First-principles data

[r²SCAN+U shifted to the HSE06 gap] IrNiO6Sr3 (R-3c): RI (long-wavelength limit) = 2.38, clamped-ion dielectric permittivity ε(∞) = 5.65, long-wavelength birefringence = 0.617, 589 nm birefringence = 1.271, E_onset (direct absorption, α = 1/μm) = 1.48 eV, computed E_onset − E_g = 0.12 eV
[r²SCAN+rVV10 shifted to the HSE06 gap] C8H6N3NaO2 (C2/c): RI (long-wavelength limit) = 1.78, clamped-ion dielectric permittivity ε(∞) = 3.15, optical constant n at 589 nm = 1.83, long-wavelength birefringence = 0.149, 589 nm birefringence = 0.166, Abbe value = 20